Computed values

AgIn₂AsS₂ (space group I4̄m2)
functional: r2SCAN+rVV10
u_rms,∥c(Ag, 298 K): 0.193 Å
rms thermal displacement of Ag atoms normal to the c axis at 298 K: 0.197 Å
u_rms,∥c(In, 298 K): 0.125 Å
rms thermal displacement of In atoms normal to the c axis at 298 K: 0.116 Å
u_rms,∥c(As, 298 K): 0.115 Å
rms thermal displacement of As atoms normal to the c axis at 298 K: 0.109 Å

ErPdSb (space group F-43m), electrons
functional: hybrid DFT (HSE06)
thermopower at 300 K for a doping level of 1e+18 cm⁻³: -581 μV K⁻¹
thermopower at 300 K for a doping level of 1e+19 cm⁻³: -383 μV K⁻¹
thermopower at 300 K for a doping level of 1e+20 cm⁻³: -190 μV K⁻¹
thermopower at 300 K for a doping level of 1e+21 cm⁻³: -46 μV K⁻¹

Rb₂NiFeS₄ (space group Fddd)
functional: r2SCAN+rVV10
conduction-band density-of-states effective mass: 3.3 m_e
effective density of states at the conduction band edge at 300 K: 1.5e+20 per cm³
splitting between the lowest CB and the next like-spin CB: 0.00 eV
opposite-spin CB edge relative to the overall CB minimum: 0.68 eV
hole effective mass: 0.67 m_e
valence-band density-of-states effective mass: 1.8 m_e

Cr₂MoO₈ (space group Cmm2)
functional: hybrid DFT (HSE06)
largest absolute integrated magnetization in any Cr atomic sphere: 0.81 μB
largest absolute integrated magnetization in any O atomic sphere: 0.17 μB

SrCaCuO₂Cl₂ (space group I4mm)
functional: r2SCAN+U
heat of formation: -2.39 eV/atom

Sr₄CoFeGa₂As₂O₆ (space group P4̄m2)
functional: DFT (r2SCAN)
volume: 15.3 Å³ per atom

PdAu₂F₈ (space group P2₁/c), at a temperature of 300 K
functional: DFT (r2SCAN)
lattice thermal conductivity (κ_l) along [100]: 1.0 W/(m K)
lattice contribution to the b-axis thermal conductivity: 2.3 W/(m K)
κ_L,c: 2.0 W/(m K)

KZnSb (space group P6₃/mmc)
functional: hybrid DFT (HSE06)
calculated electronic band gap: 1.33 eV

SrAg₂Te₂ (010) (space group C2/c), 8.8 Å thick film
functional: optPBE-vdW
remark: doubtful: it includes the strain energy of another functional's geometry
surface formation energy: 0.55 J/m^2

AlSbO3 (space group R-3)
functional: HSE06+D3
heat of formation: -2.26 eV/atom

K2PtS15 (space group Cc)
functional: r2SCAN+rVV10
⟨q_Bader⟩(K): 0.85 e
⟨q_Bader⟩(Pt): 0.49 e
⟨q_Bader⟩(S): -0.15 e

Y₂MnB₁₀ (space group Pbam)
functional: DFT (r2SCAN)
magnetization M: 0.00 μ_B/atom